First-principles data

PET-OMAD-S+D3(BJ) (machine-learned potential) gives monoclinic TlMgAlI2Br4 in C2, #5 a volume of the unit cell of 558.8 Å³ and a number of atoms in the cell of 18. WC gives gray antimony (Sb) a unit cell volume (hexagonal axes, 6 atoms) of 183.6 Å³. MACE-MPA-0+D3(BJ) (machine-learned potential) predicts that monoclinic Y2AlInO6 in P21/c, #14 has a cell volume V of 233.7 Å³ and a number of atoms in the cell of 20. r2SCAN+rVV10 predicts that cubic perovskite TlNiF3 in Pm-3m, #221 (remark: not the ground state) has a volume of the unit cell (5 atoms) of 67.19 Å³. HSE06 gives CdCl2-type nickel diiodide a volume of the conventional unit cell (hexagonal axes) of 304.0 Å³ and a number of formula units Z of 3. rVV10 gives trigonal ZrSn3S7Se in P3m1, #156 a unit cell volume of 286.6 Å³, a number of atoms in the cell of 12 and a volume per atom of 23.89 Å³. MACE-MPA-0 (machine-learned potential) predicts that cubic PtFe in Pm-3m, #221 (remark: not the ground state) has a unit cell volume of 28.98 Å³ and a number of formula units Z of 1. HSE06 gives cubic trimanganese silicide (Mn3Si) in Pm-3n, #223 (remark: doubtful) a unit cell volume of 123.6 Å³ and a number of atoms in the cell of 8. r2SCAN predicts that hexagonal UFeAl in P-62m, #189 (remark: doubtful) has a cell volume (Z = 3) of 154.2 Å³. PBEsol+SOC predicts that cubic WGaCl6 in F-43m, #216 has a volume of the conventional unit cell of 854.4 Å³ and a number of atoms in the cell of 32. r2SCAN gives Mg2CuAu4 in I4/mmm a volume of the unit cell (Z = 2) of 247.5 Å³. PBEsol gives hexagonal PtNi4In in P-6m2, #187 a unit-cell volume of 76.96 Å³ and a number of formula units Z of 1. LAK predicts that T2-MgAl2C2 has a cell volume V (5 atoms) of 56.61 Å³. PBE+D3(BJ) predicts that trigonal platinum(IV) sulfide (PtS2) in P-3m1, #164 has a cell volume (Z = 1) of 51.76 Å³. r2SCAN+rVV10 gives monoclinic HgBO2 in P21/c, #14 a unit-cell volume (Z = 4) of 225.8 Å³. revPBE+D3 predicts that delafossite CuGaO2 in R-3m has a unit-cell volume (hexagonal axes, Z = 3) of 132.8 Å³.